Simulation summary

Within PET-OMat-S (machine-learned potential), Co4Pd3 (No. 139) is found to have a unit cell volume of 180.2 Å³, a number of atoms in the cell of 14 and a volume per atom of 12.87 Å³.

Within DFT (r2SCAN), TaNb2N3 (No. 194) is found to have a unit-cell volume of 129.1 Å³ and a number of formula units Z of 2.

Within DFT-LDA, NaInSi (No. 129) is found to have a volume of the unit cell of 139.4 Å³ and a number of formula units Z of 2.

Within HSEsol, Cs16NaCu15Se16 (No. 12) is found to have a unit cell volume of 3158 Å³ and a number of atoms in the cell of 96.

RhNi2Cu (No. 65) was studied in DFT-LDA, where its cell volume V equals 89.43 Å³ and its number of atoms in the cell equals 8.

ScZrPt4 (No. 216) was studied in DFT (PBEsol), where its volume of the unit cell equals 409.5 Å³ and its number of atoms in the cell equals 24.

Within PET-OMat-S (machine-learned potential), L21 Co2MnSi is found to have a unit cell volume of 178.5 Å³ and a number of atoms in the cell of 16.

Ru4Al2SiB2 (No. 123) was studied in DFT (r2SCAN), where its unit cell volume equals 206.3 Å³, its number of formula units Z equals 2 and its volume per atom equals 11.46 Å³.

Within DFT (PBEsol), NbAs2 (C2/m) is found to have a volume of the conventional unit cell (12 atoms) of 212.6 Å³.

Ba35GdSnGe15O4 (No. 6) was studied in DFT (r2SCAN), where its volume of the unit cell (56 atoms) equals 2026 Å³.

ZrGeSb (P4/nmm) was studied in DFT (r2SCAN), where its cell volume V equals 127.3 Å³ and its number of atoms in the cell equals 6.

TlSrBr3 (R3c) was studied in r2SCAN+rVV10, where its conventional cell volume (hexagonal axes) equals 1137 Å³, its number of formula units Z equals 6 and its volume per atom equals 37.92 Å³.

Within DFT (PBE), thallium iodide (TlI) (No. 216) is found to have a unit-cell volume (Z = 4) of 502.2 Å³.

MgPd5Ga2 (No. 69) was studied in DFT (r2SCAN), where its unit cell volume (32 atoms) equals 476.0 Å³.

FrLuSe2 (No. 166) was studied in MS0, where its unit cell volume (hexagonal axes, Z = 3) equals 384.5 Å³ and its volume per atom equals 32.04 Å³.

Li2InPS4 (I-42m) was studied in DFT (r2SCAN), where its conventional cell volume equals 341.1 Å³ and its number of formula units Z equals 2.